Calculated properties

- CeCsHgS3 in Cmcm: r2SCAN+rVV10 effective electron mass in the a direction 0.33 m0, m_e* along c 0.35 m0, electron effective mass along b 0.64 m0
- O6PbPdTe in P-31c: r2SCAN effective mass of conduction electrons within the a–b plane 1.9 m0, m_e* along c 3.2 m0
- AgBr6NaZn2 in C2/c: r2SCAN+rVV10 m_n* at 6° to the bc-plane normal 0.29 m0, m_e* perpendicular to that axis 0.33 m0
- CaCrMgNaO12Si4 in C2: r2SCAN+U effective electron mass in the a direction 1.9 m0, electron effective mass along b 2.5 m0
- K2NaAgSe2 in Ibam: r2SCAN+rVV10 m_e* along c 0.24 m0, electron effective mass along b 0.24 m0, effective electron mass in the a direction 0.25 m0
- F6PdZn in R-3: r2SCAN effective mass of conduction electrons within the a–b plane 4.8 m0, m_e* along c 2.3 m0
- C2H7N7 in Pnma: r2SCAN+rVV10 m_e* along c 2.4 m0, electron effective mass along b 4.0 m0, effective electron mass in the a direction 6.1 m0
- C10H10CuN2O4 in P-1: r2SCAN+rVV10 m_e* at 4° from a 37 m0
- PaTe4Tl3 in Cmmm: r2SCAN+rVV10 effective electron mass in the a direction 4.1 m0, m_e* along c 5.0 m0, electron effective mass along b 25 m0
- manganese hexafluorozirconate (MnZrF6) in C2/m: r2SCAN+U+rVV10 effective electron mass at 8° to the [101] direction 2.8 m0, electron effective mass along b 5.1 m0, effective electron mass at 8° to the [10−1] direction 8.1 m0
- double perovskite O6RuSr2Tb: r2SCAN electron effective mass along b 0.61 m0, effective electron mass in the a direction 0.74 m0
- RbLiGa2H8 in R-3: r2SCAN effective mass of conduction electrons within the a–b plane 0.56 m0, m_e* along c 0.98 m0
- CrF6La in R-3m: r2SCAN+U effective mass of conduction electrons within the a–b plane 9.6 m0, m_e* along c 7.9 m0
- CuPS4 in C2/c: r2SCAN+rVV10 effective electron mass in the a direction 0.85 m0, electron effective mass along b 1.7 m0, electron effective mass perpendicular to the ab plane 6.3 m0
- C15H10N2O2S in Cc: r2SCAN+rVV10 conduction-band effective mass at 15° from the normal to the (001) plane 16 m0, electron effective mass along b 22 m0, m_e* at 15° from a 43 m0
- K3TbSi3O8(OH)2 in Pnma: r2SCAN electron effective mass along b 0.46 m0, m_e* along c 0.50 m0, effective electron mass in the a direction 0.51 m0